Computed values

At the r2SCAN + SOC level, conduction-band electrons in La$_2$Zr$_2$O$_7$ (Fd-3m) shows a maximum S²σ/τ at 300 K of 5.5 ×10¹⁰ W/(m K² s), a maximum S²σ/τ at 600 K of 12 ×10¹⁰ W/(m K² s) and a maximum S²σ/τ at 900 K of 15 ×10¹⁰ W/(m K² s).
At the HSE06 + SOC level, holes in the valence band of TlCdCl$_3$ (Pnma) shows a maximum S²σ/τ at 300 K of 8.3 ×10¹⁰ W/(m K² s), a maximum S²σ/τ at 600 K of 16 ×10¹⁰ W/(m K² s) and a maximum S²σ/τ at 900 K of 22 ×10¹⁰ W/(m K² s).
According to HSE06 + SOC, electrons in CaLa2Ta2N6 (I4/mmm) has a maximum S²σ/τ at 300 K of 8.1 ×10¹⁰ W/(m K² s), a maximum S²σ/τ at 600 K of 25 ×10¹⁰ W/(m K² s) and a maximum S²σ/τ at 900 K of 42 ×10¹⁰ W/(m K² s).
At the r2SCAN + SOC level, electrons in normal spinel Mg2TiO4 (Fd-3m) (remark: The electrons are so heavy that they may hop rather than move in bands, which the calculation assumes) shows a maximum S²σ/τ at 300 K of 20 ×10¹⁰ W/(m K² s), a maximum S²σ/τ at 600 K of 18 ×10¹⁰ W/(m K² s) and a maximum S²σ/τ at 900 K of 16 ×10¹⁰ W/(m K² s).
At the r2SCAN + SOC level, electrons in Zn2GaPN4 (I-4) shows a maximum S²σ/τ at 300 K of 2.2 ×10¹⁰ W/(m K² s), a maximum S²σ/τ at 600 K of 6.2 ×10¹⁰ W/(m K² s) and a maximum S²σ/τ at 900 K of 11 ×10¹⁰ W/(m K² s).
According to r2SCAN + SOC, holes in α-BaZr(PO4)2 (C2/m) has a maximum S²σ/τ at 300 K of 15 ×10¹⁰ W/(m K² s), a maximum S²σ/τ at 600 K of 25 ×10¹⁰ W/(m K² s) and a maximum S²σ/τ at 900 K of 28 ×10¹⁰ W/(m K² s).
According to r2SCAN + SOC, positive charge carriers (holes) in RbLaS2 (R-3m) has a maximum S²σ/τ at 300 K of 21 ×10¹⁰ W/(m K² s), a maximum S²σ/τ at 600 K of 39 ×10¹⁰ W/(m K² s) and a maximum S²σ/τ at 900 K of 47 ×10¹⁰ W/(m K² s).
According to HSE06 + SOC, electrons in TlIO3 (R3m) has a max. power factor/τ (Seebeck magnitude ≥ 100 μV/K, T = 600 K) of 7.8 ×10¹⁰ W/(m K² s) and a max. power factor/τ (Seebeck magnitude ≥ 100 μV/K, T = 900 K) of 18 ×10¹⁰ W/(m K² s).
According to HSE06 + SOC, conduction-band electrons in Ba$_2$LaNbO$_6$ (C2/m) has a max. power factor/τ (Seebeck magnitude ≥ 100 μV/K, T = 300 K) of 17 ×10¹⁰ W/(m K² s).
According to HSE06 + SOC, holes in the valence band of Ba$_2$SrSnO (Imma) has a maximum S²σ/τ at 300 K of 5.3 ×10¹⁰ W/(m K² s), a maximum S²σ/τ at 600 K of 8.7 ×10¹⁰ W/(m K² s) and a maximum S²σ/τ at 900 K of 21 ×10¹⁰ W/(m K² s).
According to HSE06 + SOC, conduction-band electrons in Sr$_2$Ca$_2$Bi$_2$O (I4/mmm) has a maximum S²σ/τ at 300 K of 2.6 ×10¹⁰ W/(m K² s) and a maximum S²σ/τ at 900 K of 18 ×10¹⁰ W/(m K² s).
At the HSE06 + SOC level, conduction-band electrons in Hg$_2$Ge$_2$AsP$_3$ (C2) shows a max. power factor/τ (Seebeck magnitude ≥ 100 μV/K, T = 900 K) of 4.1 ×10¹⁰ W/(m K² s).